DFT results

When HgKPSr (space group F-43m) is calculated with WC, the unit cell volume is 438.6 Å³ and the number of atoms in the cell is 16.

When BiNaSSe (space group R3m) is calculated with DFT-PBEsol, the unit cell volume (hexagonal axes) is 298.6 Å³ and the number of formula units Z is 3.

We ran DFT-PBE on BiCsO<sub>2</sub> (space group P4mm) and found that its unit cell volume (Z = 1) is 102.2 Å³.

When Li3BiSe4 (space group I-42m) is calculated with PET-OMat-S (machine-learned potential), the unit cell volume (16 atoms) is 426.4 Å³.

We ran r²SCAN+rVV10 on BaCuLaTe<sub>3</sub> (space group Cmcm) and found that its unit cell volume (Z = 4) is 794.2 Å³.

We ran r²SCAN+rVV10 on CaCl<sub>6</sub>Pa (space group R-3) and found that its unit cell volume (hexagonal axes) is 689.5 Å³ and its number of formula units Z is 3.

When Al<sub>2</sub>As<sub>3</sub>In<sub>2</sub>Sb (space group R3m) is calculated with HISS, the unit cell volume (hexagonal axes) is 639.8 Å³ and the number of formula units Z is 3.

We ran DFT-PBEsol on Mg3La (space group Pm-3m) and found that its unit cell volume is 108.8 Å³ and its number of formula units Z is 1.

We ran DFT-r2SCAN on MoP<sub>2</sub> (space group Cmc2<sub>1</sub>) and found that its unit cell volume is 177.1 Å³ and its number of atoms in the cell is 12.

When H<sub>2</sub>O<sub>6</sub>Sb<sub>2</sub>Zr (space group P-3m1) is calculated with r²SCAN+D3(BJ), the unit cell volume is 164.2 Å³, the number of atoms in the cell is 11 and the volume per atom is 14.93 Å³.

We ran DFT (LDA) on GaInSSe (space group C2/m) (remark: doubtful: it relaxed to a cell whose proportions differ from the given one's by over 8%) and found that its unit cell volume is 359.9 Å³ and its number of formula units Z is 4.

When Ti4Mn4Co4Sn3Ge (space group P-43m) is calculated with DFT-PBEsol, the unit cell volume is 208.8 Å³ and the number of formula units Z is 1.

We ran DFT-PBEsol on Ba4Hf3RuO12 (space group P4/mmm) (remark: doubtful) and found that its unit cell volume (Z = 1) is 276.7 Å³ and its volume per atom is 13.84 Å³.

We ran r²SCAN+rVV10 on Te<sub>3</sub>Y<sub>2</sub> (space group C2/m) and found that its unit cell volume is 700.6 Å³ and its number of atoms in the cell is 20.

When F<sub>2</sub>I<sub>2</sub>PbSr (space group R-3m) is calculated with PET-MAD-S 1.6+D3(BJ) (machine-learned potential), the unit cell volume (hexagonal axes) is 515.6 Å³ and the number of atoms in the cell is 18.

We ran DFT-r2SCAN on Ba<sub>2</sub>MnO<sub>6</sub>Ti (space group R3m) and found that its unit cell volume (hexagonal axes) is 784.8 Å³, its number of atoms in the cell is 60 and its volume per atom is 13.08 Å³.

We ran r²SCAN+U on Cl<sub>6</sub>Li<sub>2</sub>PbV (space group R3) and found that its unit cell volume (hexagonal axes) is 679.8 Å³ and its number of atoms in the cell is 30.

We ran PBE+U on F<sub>5</sub>NiRb<sub>3</sub> (space group P4/mbm) and found that its unit cell volume is 365.9 Å³ and its number of formula units Z is 2.

We ran DFT-r2SCAN on LaZn<sub>9</sub>Zr<sub>2</sub> (space group R-3m) and found that its unit cell volume (hexagonal axes, Z = 3) is 615.2 Å³ and its volume per atom is 17.09 Å³.

When MgSe<sub>4</sub>Tm<sub>2</sub> spinel is calculated with r²SCAN+rVV10, the unit cell volume is 1504 Å³, the number of atoms in the cell is 56 and the volume per atom is 26.85 Å³.

We ran r²SCAN0 on CdPbSTe (space group Pmm2) and found that its unit cell volume is 120.3 Å³, its number of formula units Z is 1 and its volume per atom is 30.08 Å³.

We ran DFT-r2SCAN on AlAsGaSb (space group R3m) and found that its unit cell volume (hexagonal axes) is 313.0 Å³ and its number of atoms in the cell is 12.

When Cd<sub>2</sub>Cl<sub>3</sub>P<sub>3</sub>Zr<sub>2</sub> (space group C2/m) is calculated with PBE+D3(BJ), the unit cell volume (Z = 2) is 449.2 Å³ and the volume per atom is 22.46 Å³.

When VPd3 (space group Fmmm) is calculated with DFT-r2SCAN, the unit cell volume is 232.8 Å³, the number of formula units Z is 4 and the volume per atom is 14.55 Å³.